Crystal  Symmetry  Case  Functional  Remark  Result
W$_{9}$CoAl$_{3}$C$_{3}$  P6$_{3}$/mmc  -  DFT-r2SCAN  -  states at the Fermi level per eV per atom of its element (W 5d) 0.61; states at the Fermi level per eV per atom of its element (Co 3d) 0.78; states at the Fermi level per eV per atom of its element (Al 3p) 0.060; states at the Fermi level per eV per atom of its element (C 2p) 0.074
Fe2Pt8Zn  C2/m  -  DFT-r2SCAN  -  formation energy -0.29 eV/atom
HoAuAl  Pnma  -  DFT-r2SCAN  -  electron phonon coupling lambda 0.50; three lowest branches share of lambda 21 %; superconducting temperature without 4f moments 0.84 K; superconducting temperature anisotropic without 4f moments 0.95 K; superconducting temperature by McMillan's formula without 4f moments 0.98 K; superconducting temperature by Allen and Dynes formula without 4f moments 1.0 K
Hg$_{2}$P$_{2}$Se$_{6}$  C2/c  arsenic replacing selenium, 8f site at (0.13, 0.2, 0.61)  DFT-HSE06  further charges may be stable  transition level above valence band (+3/+1) 0.37 eV; transition level below conduction band (+3/+1) 1.53 eV; transition level above valence band (+1/-1) 0.67 eV; transition level below conduction band (+1/-1) 1.23 eV
xenotime YPO$_{4}$  I4$_{1}$/amd  fluorine replacing oxygen, under the most favorable growth conditions for the defect  r²SCAN with HSE06 band edges  -  formation energy with Fermi level at valence band top (charge +1) -2.47 eV; formation energy with Fermi level at valence band top (charge 0) 2.57 eV; formation energy with Fermi level at valence band top (charge -1) 7.01 eV
BaSF$_{6}$  C2  -  DFT-r2SCAN  signs depend on the cell's orientation  second-harmonic coefficient (d23) 2.36 pm/V; second-harmonic coefficient (d14) 1.84 pm/V; second-harmonic coefficient (d16) 0.98 pm/V; second-harmonic coefficient (d22) -0.79 pm/V
Ca$_{2}$CoVO$_{6}$  P2$_{1}$/m  -  r²SCAN+U  -  quadrupole coupling size (V) 4.97 MHz; highest NQR line (V) 1.06 MHz
film of rhombohedral Ga$_{2}$O$_{3}$(0001) on MgBr$_{2}$(0001)  -  -  r²SCAN+rVV10 with HSE06 band edges  -  valence offset (film less substrate) 0.20 eV; conduction offset (film less substrate) -0.63 eV
Ba3Ag2PuO9  P-3m1  -  DFT-r2SCAN  -  plasma frequency 1.55 eV; rms Fermi velocity 3.11 ×10⁵ m/s; resistivity times mean free path 67.7 ×10⁻¹⁶ Ω m²; lowest plasma frequency 0.48 eV; highest plasma frequency 1.87 eV; resistivity times mean free path along best axis 47.2 ×10⁻¹⁶ Ω m²
Ta$_{2}$SiP  P4mm  -  PET-OMat-S (machine-learned potential)  -  lowest optical phonon at the zone centre (negative if imaginary) 109.8 cm⁻¹
ZnPtF6  P-31c  at 300 K  DFT-r2SCAN  -  median free path (heat carriers) 24 nm; median speed (heat carriers) 2.0 km/s; median lifetime (heat carriers) 11 ps
KHSeO3  P-1  -  DFT-r2SCAN  -  elastic constant (C45) -1.0 GPa; elastic constant (C46) -0.1 GPa; elastic constant (C56) 1.8 GPa
SrNi$_{3}$Ti$_{4}$O$_{12}$  Im$\bar{3}$  -  r²SCAN+U  -  nearest neighbours (Ti–O) 1.97 Å; nearest neighbours (Ni–O) 2.01 Å; nearest neighbours (Sr–O) 2.66 Å
CaSnS2  P4/mmm  -  MS2  -  calculated band gap 0.00 eV
HfZrAg8  C2/m  +2.4% uniaxial strain along [100]  DFT-HSE06  -  volume 18.4 Å³/atom
ZrGe$_{2}$  Fddd  -  DFT-r2SCAN  -  bulk modulus 119 GPa